compound & space group & method & result \\
\hline
Ca$_{2}$Fe$_{22}$O$_{33}$ & P1, #1 & r2SCAN+U & C11 262 GPa; C12 125 GPa; C13 117 GPa; C22 255 GPa; C23 122 GPa; C33 281 GPa \\
Nb$_{2}$O$_{6}$Sc & P4$_{2}$/mnm, #136 & r2SCAN & mass per unit volume 5.07 g/cm3; E$_{compound}$ − E$_{competing}$ phases 49 meV per atom; E$_{coh}$ 6.87 eV atom⁻¹; DOS(E$_{F}$) 0.20 per eV per atom \\